{"compound": "Ta3C2N", "space_group": "P63/mmc", "method": "r²SCAN", "unit-cell volume (12 atoms) [Å³]": 131.9}
{"compound": "LaB6", "space_group": "Pm-3m", "method": "PET-MAD-S 1.6 (machine-learned potential)", "unit-cell volume [Å³]": 72.65, "number of atoms in the cell": 7}
{"compound": "Ta2MoS2Se4", "space_group": "P3m1", "method": "LDA", "unit-cell volume (9 atoms) [Å³]": 180.9, "volume per atom [Å³]": 20.10}
{"compound": "Sr2ScVO6", "space_group": "R32", "method": "r²SCAN", "unit-cell volume (hexagonal axes) [Å³]": 740.4, "number of atoms in the cell": 60, "volume per atom [Å³]": 12.34}
{"compound": "ZrTi3O8", "space_group": "P2/m", "method": "PBE", "unit-cell volume [Å³]": 135.2, "number of atoms in the cell": 12}
{"compound": "LuTeCl", "space_group": "Pmmn", "method": "vdW-DF3-opt2", "unit-cell volume [Å³]": 185.6, "number of atoms in the cell": 6}
{"compound": "BaSrZr3O8", "space_group": "Cm", "method": "r²SCAN", "unit-cell volume [Å³]": 416.3, "number of atoms in the cell": 26}
{"compound": "BeTe", "space_group": "P42/mnm", "method": "r²SCAN", "unit-cell volume (8 atoms) [Å³]": 190.1}
{"compound": "Li2PbF6", "space_group": "P-31m", "method": "PBEsol", "unit-cell volume (9 atoms) [Å³]": 102.9}
{"compound": "ZrSn2O6", "space_group": "P-31m", "method": "r2SCAN+rVV10", "unit-cell volume (Z = 1) [Å³]": 109.2}
{"compound": "InSn4Sb7", "space_group": "P3m1", "method": "r2SCAN+rVV10", "unit-cell volume (12 atoms) [Å³]": 349.9}
{"compound": "CoNiCu", "space_group": "I4mm", "method": "PBEsol", "unit-cell volume [Å³]": 64.20, "number of formula units Z": 2}
{"compound": "NdCrGe3", "space_group": "P63/mmc", "method": "PBE", "unit-cell volume [Å³]": 188.2, "number of atoms in the cell": 10}
{"compound": "Ru3Ge", "space_group": "P4/mmm", "method": "PBEsol", "unit-cell volume [Å³]": 53.64, "number of atoms in the cell": 4}
{"compound": "RbLaS2", "space_group": "R-3m", "method": "PBEsol", "unit-cell volume (hexagonal axes, Z = 3) [Å³]": 356.8}
{"compound": "Rb2PbTeS", "space_group": "P21/m", "method": "r2SCAN+rVV10", "unit-cell volume (Z = 2) [Å³]": 414.4, "volume per atom [Å³]": 41.44}